Calculated properties

[r2SCAN+DMFT at 600 K with a fixed double counting, paramagnetic] nickel germanide Ni2Ge (Pnma, orthorhombic): DMFT spectral gap in the paramagnetic state = 0.0 eV, DMFT mass enhancement = 1.29, DMFT-calculated electronic heat capacity coefficient per f.u. = 4.2 mJ/(mol K²), DMFT local moment μ_loc (instantaneous) = 0.971 μB, long-lived local magnetic moment (DMFT) = 0.05 μB
[PBEsol+DMFT at 600 K with a fixed double counting, paramagnetic] nickel palladium hydride Ni2Pd6H (Fm-3m, cubic), double counting: fixed, bands: pbesol, kelvin: 600: DMFT spectral gap in the paramagnetic state = 0.0 eV, DMFT mass enhancement = 1.69, DMFT-calculated electronic heat capacity coefficient per f.u. = 57.8 mJ/(mol K²), maximum persistent local moment μ_loc (one Cartesian component, paramagnetic DMFT) = 0.75 μB, largest instantaneous local magnetic moment along one axis from DMFT = 1.08 μB
[r2SCAN+DMFT at 600 K with a fixed double counting, paramagnetic] Ti2NbCr3Si3 (Amm2), double counting: fixed, bands: r2scan, kelvin: 600: DMFT spectral gap in the paramagnetic state = 0.0 eV, maximum persistent local moment μ_loc (one Cartesian component, paramagnetic DMFT) = 0.80 μB, largest instantaneous local magnetic moment along one axis from DMFT = 2.11 μB
[r2SCAN+DMFT at 600 K with a fixed double counting, paramagnetic] iron zinc carbide Fe2Zn2C (P-3m1, trigonal), double counting: fixed, bands: r2scan, kelvin: 600: DMFT spectral gap in the paramagnetic state = 0.0 eV, maximum persistent local moment μ_loc (one Cartesian component, paramagnetic DMFT) = 0.88 μB, largest instantaneous local magnetic moment along one axis from DMFT = 1.88 μB
[r2SCAN+DMFT at 600 K with a fixed double counting, paramagnetic] lanthanum nickel arsenide LaNiAs2 (P4/nmm, tetragonal), double counting: fixed, bands: r2scan, kelvin: 600: DMFT spectral gap in the paramagnetic state = 0.0 eV, DMFT mass enhancement = 1.27, DMFT-calculated electronic heat capacity coefficient per f.u. = 9.1 mJ/(mol K²), maximum persistent local moment μ_loc (one Cartesian component, paramagnetic DMFT) = 0.12 μB, largest instantaneous local magnetic moment along one axis from DMFT = 1.00 μB
[r2SCAN+DMFT at 600 K with a fixed double counting, paramagnetic] palladium boride Pd7B3 (P63mc, hexagonal): DMFT spectral gap in the paramagnetic state = 0.0 eV, DMFT mass enhancement = 1.03, DMFT-calculated electronic heat capacity coefficient per f.u. = 7.1 mJ/(mol K²), largest instantaneous local magnetic moment along one axis from DMFT = 0.78 μB, maximum persistent local moment μ_loc (one Cartesian component, paramagnetic DMFT) = 0.02 μB
[PBEsol+DMFT at 600 K with a fixed double counting, paramagnetic] intermetallic CoBe4Ga (F-43m, cubic), double counting: fixed, bands: pbesol, kelvin: 600: DMFT spectral gap in the paramagnetic state = 0.0 eV, maximum persistent local moment μ_loc (one Cartesian component, paramagnetic DMFT) = 0.03 μB, largest instantaneous local magnetic moment along one axis from DMFT = 1.31 μB
[r2SCAN+DMFT at 600 K with a fixed double counting, paramagnetic] K2Ba2Fe3Ru5As4P4 (Cmm2), double counting: fixed, bands: r2scan, kelvin: 600: DMFT spectral gap in the paramagnetic state = 0.0 eV, DMFT mass enhancement = 1.42, DMFT-calculated electronic heat capacity coefficient per f.u. = 35.6 mJ/(mol K²), maximum persistent local moment μ_loc (one Cartesian component, paramagnetic DMFT) = 0.55 μB, largest instantaneous local magnetic moment along one axis from DMFT = 1.85 μB
[PBEsol+DMFT at 600 K with a fixed double counting, paramagnetic] intermetallic Sc2Mn3Fe (P63/mmc, hexagonal), double counting: fixed, bands: pbesol, kelvin: 600: DMFT spectral gap in the paramagnetic state = 0.0 eV, DMFT mass enhancement = 1.59, DMFT-calculated electronic heat capacity coefficient per f.u. = 39.3 mJ/(mol K²), maximum persistent local moment μ_loc (one Cartesian component, paramagnetic DMFT) = 0.53 μB, largest instantaneous local magnetic moment along one axis from DMFT = 2.10 μB
[PBEsol+DMFT at 600 K with a fixed double counting, paramagnetic] TiAl2Si (I4/mmm): DMFT spectral gap in the paramagnetic state = 0.0 eV, DMFT mass enhancement = 1.12, DMFT-calculated electronic heat capacity coefficient per f.u. = 5.4 mJ/(mol K²), largest instantaneous local magnetic moment along one axis from DMFT = 1.65 μB, maximum persistent local moment μ_loc (one Cartesian component, paramagnetic DMFT) = 0.13 μB
[PBEsol+DMFT at 600 K with a fixed double counting, paramagnetic] manganese silicide MnSi2 (Fddd, orthorhombic): DMFT spectral gap in the paramagnetic state = 0.0 eV, DMFT mass enhancement = 1.85, DMFT-calculated electronic heat capacity coefficient per f.u. = 13.4 mJ/(mol K²), largest instantaneous local magnetic moment along one axis from DMFT = 1.93 μB, maximum persistent local moment μ_loc (one Cartesian component, paramagnetic DMFT) = 0.65 μB
[PBEsol+DMFT at 600 K with a fixed double counting, paramagnetic] Ti15FeC15N (R-3m), double counting: fixed, bands: pbesol, kelvin: 600: DMFT spectral gap in the paramagnetic state = 0.0 eV, DMFT mass enhancement = 1.53, DMFT-calculated electronic heat capacity coefficient per f.u. = 39.6 mJ/(mol K²), maximum persistent local moment μ_loc (one Cartesian component, paramagnetic DMFT) = 0.98 μB, largest instantaneous local magnetic moment along one axis from DMFT = 1.87 μB